[perturbation theory (r2SCAN)] CdSbAs [I212121], temperature: 600, bands: hse06, carriers: holes, doping: 19: electronic permittivity, as AMSET was given it = 15.4